Computed values

At the MN15-L level, scandium gallium aluminum nitride (ScGaAlN₃) (space group I4mm) (+0.8% strain applied along the [001] axis) shows a calculated lowest direct bandgap of 1.475 eV.